r2SCAN+rVV10 predicts that the erbium manganese telluride Er6MnTe2 (P-62m) (remark: 4f levels left out) has a states at Fermi level with spin-orbit coupling of 0.61 per eV per atom. r²SCAN predicts that the aluminum chromium selenide AlCr4Se8 (F-43m) has a density of 5.10 g/cm³, an energy above competing phases of 11 meV/atom, a cohesive energy of 3.74 eV/atom and a states at Fermi level of 0.68 per eV per atom. r²SCAN gives Ni7B3 (P63mc) a reflectance (450 nm) of 46 %, a reflectance (550 nm) of 52 %, a reflectance (633 nm) of 56 % and a reflectance (650 nm) of 56 %. r²SCAN gives BiAlTeO6 (P312) a refractive indices for light polarised (across c) of 2.092 and a refractive indices for light polarised (along c) of 2.130.